Calculated properties

* tetragonal ScAu₅Zn₄ (P4/mmm): r²SCAN stiffness coefficient c11 144 GPa, stiffness coefficient c12 121 GPa, stiffness coefficient c13 119 GPa, stiffness coefficient c33 160 GPa, stiffness coefficient c44 50.5 GPa, stiffness coefficient c66 55.3 GPa
* W2MoTe4Se2 (P3m1): r2SCAN+rVV10 EFG V_zz (Mo) -5.33 ×10²¹ V/m², Mo-site field-gradient asymmetry parameter 0.00, abs(C_Q) for Mo 2.84 MHz, highest zero-field quadrupole resonance frequency of the Mo nuclei 0.851 MHz